Q: What does r2SCAN+rVV10 give for potassium polonide (Fm-3m)?
A: The unit-cell volume (Z = 4) is 570.7 Å³.